Calculated properties

| crystal | space group | system | method | lowest optical phonon at the zone centre (negative if imaginary) [cm⁻¹] |
|---|---|---|---|---|
| PtGe4S2Te3 | Cm | - | SevenNet-l3i5 (machine-learned potential) | 26.46 |
| CoAsS | Pmn21 | +2.4% [010]/[001] shear strain | PBEsol | 156.1 |